{"compound": "Y5Sb4Te", "space_group": "I4/m, no. 87", "method": "r2SCAN+rVV10", "imaginary dielectric function ε2 (interband only) at 0.5 eV": 1.0, "imaginary dielectric function ε2 (interband only) at 0.75 eV": 0.51, "imaginary dielectric function ε2 (interband only) at 1 eV": 0.97, "imaginary dielectric function ε2 (interband only) at 1.25 eV": 4.6, "imaginary dielectric function ε2 (interband only) at 1.5 eV": 6.8, "imaginary dielectric function ε2 (interband only) at 2 eV": 10}
{"compound": "LaPd5", "space_group": "P6/mmm", "method": "DFT-r2SCAN", "plasma energy ħω_p along a [eV]": 3.7, "ωp (E ∥ c) [eV]": 4.6}
{"compound": "SiB2.522N0.826 glass (2.611 g/cm3)", "method": "r2SCAN+rVV10", "remark": "a learned potential made the glass", "p [GPa]": -0.4}
{"compound": "Hf2ZnN (001)", "space_group": "Cmcm, no. 63", "method": "DFT-r2SCAN", "surface energy per unit area [J/m²]": 1.79}
{"compound": "Ca2Zn6Sn", "space_group": "P-3m1", "method": "DFT-r2SCAN", "remark": "metallic, and in good metals electrons carry most of the heat", "bulk/shear modulus ratio": 3.22, "longitudinal wave speed cL [km s⁻¹]": 3.86, "transverse sound velocity [km s⁻¹]": 1.81, "average sound velocity [km s⁻¹]": 2.03, "Debye temperature [K]": 225, "minimum lattice thermal conductivity [W/m·K]": 0.58}
{"compound": "Ti2FePdSb2", "space_group": "I-42d, no. 122", "method": "DFT-r2SCAN", "rms thermal displacement of Sb atoms parallel to c at 298 K [Å]": 0.067, "root-mean-square displacement of antimony perpendicular to the c axis at 298 K [Å]": 0.067}
{"compound": "PrB6", "space_group": "Pm-3m", "method": "DFT-r2SCAN", "ε1 at 633 nm": -0.16, "ε″(633 nm)": 1.0}
{"compound": "NiSiTe", "space_group": "Pca21", "system": "holes", "method": "r2SCAN with spin–orbit coupling", "remark": "The undoped crystal's own electrons and holes change the coefficient by 10 μV/K or more up to 10²¹ per cm³ at 300 K, up to 10²¹ at 600 K and up to 10²¹ at 900 K, and the second set's often at heavier doping and lower temperature too. Those values hang on the overlap, and on giving electrons and holes the same relaxation time. r2SCAN can close a real gap. HSE06 gives these bands no gap", "Seebeck coefficient at 900 K and a carrier concentration of 1e+18 cm⁻³ [μV/K]": 65, "Seebeck coefficient at 900 K and a carrier concentration of 1e+19 cm⁻³ [μV/K]": 66, "Seebeck coefficient at 900 K and a carrier concentration of 1e+20 cm⁻³ [μV/K]": 71, "Seebeck coefficient at 900 K and a carrier concentration of 1e+21 cm⁻³ [μV/K]": 83}
{"compound": "post-perovskite MgGeO3", "space_group": "Cmcm", "method": "DFT-r2SCAN", "vibrational contribution to the free energy at 50 K [meV atom⁻¹]": 76, "vibrational contribution to the free energy at 100 K [meV atom⁻¹]": 75, "vibrational contribution to the free energy at 200 K [meV atom⁻¹]": 68, "vibrational contribution to the free energy at 298 K [meV atom⁻¹]": 56, "vibrational contribution to the free energy at 600 K [meV atom⁻¹]": -17, "vibrational contribution to the free energy at 1000 K [meV atom⁻¹]": -168}
{"compound": "KLa2AgS4", "space_group": "Cmcm", "method": "r2SCAN+rVV10", "lanthanum electric field gradient (Vzz) [×10²¹ V/m²]": 3.15, "EFG asymmetry parameter η at the La site": 0.27, "modulus of the lanthanum nuclear quadrupole coupling e²Qq/h [MHz]": 15.7, "frequency of the uppermost La NQR line [MHz]": 3.34}
{"compound": "Cu3AsSe4", "space_group": "P-43m, no. 215", "method": "DFT-r2SCAN", "ħω_max [meV]": 27}
{"compound": "Ba2Si(BF4)2F6", "space_group": "P-1, no. 2", "method": "DFT-r2SCAN", "volume [Å^3/atom]": 12.7}
{"compound": "nickel carbonate", "space_group": "R-3c, no. 167", "method": "BEEF-vdW", "E_form [eV/atom]": -1.12, "experimental value": "formation enthalpy = -664 kJ/mol (298 K)"}
{"compound": "germanium-selenium-sulfur glass (38 at.% Ge, 54 at.% Se and 8 at.% S)", "method": "r2SCAN+rVV10", "remark": "a learned potential made the glass", "density (d) [g/cm3]": 4.247, "Young's modulus [GPa]": 22.646, "average coordination number Z": 2.733, "average bond length [Å]": 2.381, "energy of formation ΔEf [eV/atom]": -0.199}
{"compound": "zinc metavanadate", "space_group": "P-1, no. 2", "method": "DFT-r2SCAN", "energy above the hull (EAH) [meV atom⁻¹]": 10, "cohesive energy Ec [eV/atom]": 5.42, "theoretical density [g/cm3]": 4.36, "experimental value": "ZnV2O6 (C2): density = 4350 kg/m³"}
{"compound": "CaPtGe", "space_group": "P2_1/c, no. 14", "method": "DFT-r2SCAN", "Fermi-level DOS projected onto Ca 3d orbitals (per eV per Ca atom)": 0.14, "Fermi-level DOS projected onto Pt 5d orbitals (per eV per Pt atom)": 0.13, "Fermi-level DOS projected onto Ge 4s orbitals (per eV per Ge atom)": 0.029, "Fermi-level DOS projected onto Ge 4p orbitals (per eV per Ge atom)": 0.20}